First-principles data

| formula | symmetry | method | hole effective mass at 15° from [10−1] [m_0] |
|---|---|---|---|
| C10H9CdNO8 | P-1 | r²SCAN+rVV10 | 20 |